Simulation summary

| compound | space group | method | remark | result |
|---|---|---|---|---|
| Ba3SnS5 | Pnma | r²SCAN | - | conventional cell volume 1066 Å³; number of formula units Z 4 |
| monoclinic Ag₂Cd₅In₄Se₁₂ | P2₁, no. 4 | r2SCAN+rVV10 | - | conventional cell volume 1302 Å³; number of formula units Z 2 |
| hexagonal MoAl₅ | P6₃22, no. 182 | GGA-PBEsol | - | conventional cell volume (Z = 2) 181.8 Å³ |
| tetragonal NiBiO₄ | I4₁md, no. 109 | MACE-MPA-0 (machine-learned potential) | - | conventional cell volume 298.8 Å³; number of formula units Z 4 |
| monoclinic ordered Cd₀.₅Zn₀.₅Sn₀.₅Ge₀.₅O₂ | Pm, no. 6 | r2SCAN+D3(BJ) | - | conventional cell volume (8 atoms) 112.6 Å³ |
| NbCo3 | R-3m | r²SCAN | - | conventional cell volume (hexagonal axes, Z = 9) 420.2 Å³ |
| trigonal In₂O₃ | P-3m1, no. 164 | GGA-PBE | - | conventional cell volume 64.98 Å³; number of atoms in the cell 5; volume per atom 13.00 Å³ |
| tetragonal RuNiGe₂ | P4/mmm, no. 123 | GGA-PBE | - | conventional cell volume (Z = 1) 54.07 Å³; volume per atom 13.52 Å³ |
| NaO3Cl | P21/m | GGA-PBEsol | - | conventional cell volume (10 atoms) 139.3 Å³; volume per atom 13.93 Å³ |
| LaAlO3 | I-4 | r²SCAN | - | conventional cell volume 567.6 Å³; number of formula units Z 8 |
| In3Al2N5 | P21 | r²SCAN | - | conventional cell volume 529.6 Å³; number of formula units Z 4; volume per atom 13.24 Å³ |
| rhombohedral Ca₂AuN | R3m, no. 160 | PET-MAD-S 1.6 (machine-learned potential) | - | conventional cell volume (hexagonal axes) 241.3 Å³; number of formula units Z 3 |
| triclinic MnFe₂Co₂ | P-1, no. 2 | MACE-MPA-0 (machine-learned potential) | - | conventional cell volume (Z = 2) 115.2 Å³ |
| monoclinic Sr₂YScAg₂Se₆ | Cm, no. 8 | SevenNet-l3i5 (machine-learned potential) | - | conventional cell volume (24 atoms) 619.9 Å³ |
| Sc6SnSi2Te3 | C2/m | GGA-PBEsol | doubtful: it relaxed to a cell whose proportions differ from the given one's by over 8% | conventional cell volume 551.8 Å³; number of atoms in the cell 24; volume per atom 22.99 Å³ |
| monoclinic TlSmW₂O₈ | C2/c, no. 15 | HSE06 | - | conventional cell volume 663.4 Å³; number of formula units Z 4 |
| monoclinic La₅W₂O₁₂ | C2/m, no. 12 | r2SCAN+U | - | conventional cell volume 583.7 Å³; number of formula units Z 2 |
| trigonal ordered Hf₁.₅Ti₀.₅NbN₃ | P-3m1, no. 164 | r²SCAN | - | conventional cell volume 131.6 Å³; number of atoms in the cell 12; volume per atom 10.96 Å³ |
| tetragonal CdGa₂O₄ | P-42m, no. 111 | LDA | - | conventional cell volume 94.90 Å³; number of atoms in the cell 7; volume per atom 13.56 Å³ |
| rhombohedral CsLi₆BiO₆ | R-3m, no. 166 | GGA-PBE | - | conventional cell volume (hexagonal axes) 485.3 Å³; number of formula units Z 3 |
| tetragonal Zr₄WCr | P4/mmm, no. 123 | HSE06 | - | conventional cell volume (Z = 1) 123.4 Å³ |
| monoclinic Ta₄Ni₅Ir₃ | C2/m, no. 12 | GGA-PBEsol | - | conventional cell volume 328.0 Å³; number of formula units Z 2 |
| orthorhombic Li₂CdSnS₄ | Pmn2₁, no. 31 | r2SCAN+rVV10 | - | conventional cell volume 359.0 Å³; number of atoms in the cell 16 |
| rock-salt NaF | Fm-3m, no. 225 | revPBE+D3(BJ) | - | conventional cell volume 100.8 Å³; number of atoms in the cell 8 |
| orthorhombic MgAlGaO₄ | Cmc2₁, no. 36 | r2SCAN+rVV10 | - | conventional cell volume (28 atoms) 248.8 Å³ |
| body-centered cubic V | - | WC | - | conventional cell volume 25.95 Å³; number of atoms in the cell 2 |
| triclinic Ba₈Cu₃Au₃Zn₂ | P1, no. 1 | GGA-PBEsol | - | conventional cell volume 512.2 Å³; number of formula units Z 1; volume per atom 32.01 Å³ |
| orthorhombic Eu₂RhSi₃ | C222₁, no. 20 | r²SCAN | - | conventional cell volume 499.0 Å³; number of atoms in the cell 24 |
| tetragonal CsPd₂Pt₄Si₄ | I4/mmm, no. 139 | r²SCAN | - | conventional cell volume (Z = 2) 427.7 Å³ |
| orthorhombic In₃GaP₃Sb | Amm2, no. 38 | vdW-DF3-opt1 | - | conventional cell volume 421.3 Å³; number of formula units Z 2 |
| trigonal RbScGeCl₆ | P312, no. 149 | HSE06 | - | conventional cell volume (9 atoms) 289.3 Å³ |
| monoclinic Ti₂TaC | C2/m, no. 12 | r²SCAN | - | conventional cell volume (Z = 8) 469.1 Å³; volume per atom 14.66 Å³ |